Cd6HfO8 in Fm-3m, cubic by HSE06 → lowest Γ-point phonon frequency excluding acoustic modes (imaginary reported as negative) 53.27 cm-1
RbK2ScBr6 in R3, rhombohedral by vdW-DF2 (remark: doubtful) → effective mass of electrons 5.25 m0
I4/mmm Bi2O2Te(103) on P21/c ZnAs2(010) by r2SCAN+rVV10 → ideal work of separation (W_sep) 0.36 J/m^2, minimum interfacial distance 2.74 Å, dipole-induced potential shift at the interface -0.12 eV
Mg2Rh in I4/mmm by r2SCAN → phonon cutoff energy 43 meV
MgSnSiO5 in Pnma by r2SCAN+rVV10 → net magnetization 0.00 μB per atom
C7H10Al3FNO12P3 in P-1, triclinic, P vacancy, chemical potentials from equilibrium with the compound's decomposition products, position 2i, (x, y, z) = (0.35, 0.83, 0.86) by r2SCAN+rVV10 with HSE06 band edges → E_form (EF at midgap) 11.66 eV
vacancy-ordered double perovskite Cs2RuBr6 by r2SCAN+rVV10 → computed lowest direct bandgap 0.31 eV
RuSb3 in Im-3, cubic by r2SCAN (remark: the magnetic order is undecided) → net magnetization 0.04 μB per atom
Ba2Cd2O2TeS in P3m1 by r2SCAN shifted to the HSE06 gap + SOC → static refractive index n(0) 2.25, ion-clamped dielectric constant 5.07, index of refraction n for 589 nm light 2.39, static electronic birefringence 0.137, optical birefringence at 589 nm 0.176, direct absorption onset at α = 1 μm⁻¹ 2.73 eV
Cd2Ge2SbP3 in C2 by r2SCAN+rVV10 → modulus of rigidity (G) 33 GPa, Young's modulus of elasticity 85 GPa
FeAsSe in Pmn21 by r2SCAN → EFG Vzz (Fe) -8.86 ×10²¹ V/m², η of the EFG at Fe 0.55, EFG Vzz (As) 23.0 ×10²¹ V/m², η of the EFG at As 0.65, magnitude of CQ(As) 173 MHz, highest pure quadrupole resonance frequency of arsenic 92.4 MHz
YPtSb(110) (F-43m)/CuInS2(110) (I-42d) heterointerface by r2SCAN+rVV10 with HSE06 band edges → VBO (YPtSb − CuInS2) 1.20 eV, CBO (YPtSb − CuInS2) 0.652 eV